| compound | space group | case | method | remark | result | measured |
|---|---|---|---|---|---|---|
| pyrochlore Sn2Nb2O7 | - | - | r2SCAN meta-GGA | - | field gradient Vzz (Sn) -24.2 ×10²¹ V/m²; field gradient's asymmetry (Sn) 0.00; field gradient Vzz (Nb) 0.46 ×10²¹ V/m²; field gradient's asymmetry (Nb) 0.00; quadrupole coupling size (Nb) 3.54 MHz; highest NQR line (Nb) 0.591 MHz | - |
| Sr2Mg4InSn3 | P-4m2 | - | r2SCAN meta-GGA | - | nearest neighbours (Mg–Sn) 2.76 Å; nearest neighbours (Mg–In) 2.93 Å; nearest neighbours (Sr–Sn) 3.62 Å | - |
| CsNb6I11 | P6322 | - | r2SCAN+rVV10 | - | hole mass (in the ab plane) 24 m_e; hole mass (along c) 12 m_e | - |
| ZrNbPd12Sb2 | I4/mmm | - | r2SCAN meta-GGA | - | bulk modulus 175 GPa | - |
| KO2 | C2/c | - | r2SCAN meta-GGA | - | density 2.06 g/cm³; energy above competing phases 59 meV/atom; cohesive energy 3.05 eV/atom | KO2 (tetragonal, I4/mmm): density = 2.16 g/cm³ |
| Mo2CrGe | P42/mmc | - | r2SCAN meta-GGA | - | field gradient Vzz (Mo) -4.54 ×10²¹ V/m²; field gradient's asymmetry (Mo) 0.29; quadrupole coupling size (Mo) 2.41 MHz; highest NQR line (Mo) 0.712 MHz; field gradient Vzz (Cr) 1.45 ×10²¹ V/m²; field gradient's asymmetry (Cr) 0.00 | - |
| Y2ZnAl3 | Fmmm | (111) surface | r2SCAN meta-GGA | - | surface energy 1.20 J/m2 | - |
| Zr2NbTe4 | C2/m | - | r2SCAN+rVV10 | - | volume 26.6 Å³/atom | - |
| C9H10 | P21/c | - | r2SCAN+rVV10 | - | formation energy -0.03 eV/atom | - |
| ScCu2 | I4/mmm | geometry optimized with r2SCAN | RPA | - | formation energy -0.26 eV/atom | - |
| Sr2CaS3 | Immm | - | r2SCAN+rVV10 | - | electron effective mass 0.42 m_e | - |
| Pt7Ga2Sn | I4/mmm | - | r2SCAN meta-GGA | - | field gradient Vzz (Ga) 0.27 ×10²¹ V/m²; field gradient's asymmetry (Ga) 0.00; quadrupole coupling size (Ga) 1.13 MHz; highest NQR line (Ga) 0.567 MHz; field gradient Vzz (Sn) -1.98 ×10²¹ V/m²; field gradient's asymmetry (Sn) 0.00 | - |
| Pa2N3Cl | C2/m | - | r2SCAN+rVV10 | - | rms displacement along one axis at 0 K (Pa) 0.026 Å; rms displacement along one axis at 0 K (N) 0.056 Å; rms displacement along one axis at 0 K (Cl) 0.056 Å | - |
| FeIr3 | Pm-3m | - | PBEsol+DMFT | - | largest lasting moment of a d shell in the paramagnet 1.161 μB; largest instantaneous moment of a d shell 2.172 μB | - |
| Rh2O3(II)-type Ga2O3 | - | (010)-plane biaxial strain: +1% | DSH | - | calculated band gap 5.33 eV | unstrained Ga2O3 (C2/m): band gap = 4.9 eV (direct) |
| VRu3Ge2(101) surface | P4/mmm | 11.3 Å thick layer | HSE06 hybrid DFT | doubtful | work function 4.39 eV | - |
| Sc2Pd5Cu | Pbam | - | r2SCAN meta-GGA | - | mean Bader charge (Sc) 1.64 e; mean Bader charge (Pd) -0.64 e; mean Bader charge (Cu) -0.08 e | - |
| Fe0.5Ni0.5WO4 | P2/c | randomly mixed alloy | r2SCAN+U | - | volume 11.0 Å³/atom | - |
| CdZn2Se3 | Cc | - | r2SCAN+rVV10 shifted to the HSE06 gap | - | calculated onset above band gap 0.03 eV; onset of direct absorption at 10 per μm 3.39 eV; direct absorption at 589 nm 0.99 per μm; efficiency of an ideal solar cell 0.5 μm thick by direct absorption 19.9 % | - |
| Mn0.524Mg1.476Si | Fm-3m | randomly mixed alloy | r2SCAN meta-GGA | - | mixing energy 41.8 meV/atom; interaction parameter 0.324 eV per shared site; density 2.55 g/cm³; volume above Vegard's law 1.1 % | - |
| ordered Sr0.5Ca0.5NiSnGe2 | Amm2 | 1:1 superlattice | SCAN | doubtful: it includes the strain energy of another functional's geometry | formation energy -0.46 eV/atom | - |
| AgZrO(PO4) | C2/c | - | r2SCAN shifted to the HSE06 gap | - | refractive index at 589 nm (perpendicular to the bc plane) 1.81; refractive index at 589 nm (along b) 1.87; refractive index at 589 nm (along c) 1.95 | - |
| Tl2CoF4 | C2/m | - | r2SCAN+U shifted to the HSE06 gap | - | refractive index at long wavelengths 1.88; electronic permittivity 3.52; refractive index at 589 nm 1.92; birefringence at long wavelengths 0.044; birefringence at 589 nm 0.052; Abbe number 26 | - |
| V6AlAs | Pm-3 | - | r2SCAN meta-GGA | - | nearest neighbours (V–V) 2.35 Å; nearest neighbours (V–As) 2.65 Å; nearest neighbours (V–Al) 2.66 Å | - |
| tetragonal ZrSiS(001) on rhombohedral InSe(0001) | - | - | r2SCAN+rVV10 | this method failed a lab check: work of separation | work of separation 0.302 J/m² | - |
| ZnPdO3 | R-3 | - | HSE06 hybrid DFT | - | calculated least direct gap 2.90 eV; calculated band gap with spin-orbit coupling 2.77 eV | - |
| BaCa2Al2Ge2 | Immm | - | r2SCAN meta-GGA | - | interband ε2 (3 eV) 14; interband ε2 (5 eV) 5.8 | - |
| CoSbS3 | Pnma | Co antisite on the Sb site | r2SCAN with HSE06 band edges | - | transition level above valence band (0/-1) 0.50 eV; transition level below conduction band (0/-1) 0.55 eV; transition level above valence band (-1/-2) 0.72 eV; transition level below conduction band (-1/-2) 0.33 eV | - |
| Cd4Al6MoO16 | I-43m | substitutional F impurity at the O site, 8c site (0.11, 0.11, 0.11) | r2SCAN with HSE06 band edges | - | unpaired electrons (charge +1) 0.00; unpaired electrons (charge 0) 1; unpaired electrons (charge -1) 0.00 | - |
| Cr7Ga3 | C2/m | - | MACE-MPA-0 (machine-learned potential) | - | lowest optical phonon at the zone centre (negative if imaginary) 85.44 cm⁻¹ | - |
| Sr2CaZn | P4/mmm | - | r2SCAN meta-GGA | - | shear modulus 12.6 GPa; Young's modulus 31.0 GPa; Poisson ratio 0.23; density 2.99 g/cm³; hydrostatic bulk modulus 19.0 GPa; universal anisotropy index 0.17 | - |
| Pd4Pt2In | C2/m | - | r2SCAN meta-GGA | - | reflectance (450 nm) 62 %; reflectance (550 nm) 67 %; reflectance (633 nm) 70 %; reflectance (650 nm) 70 % | - |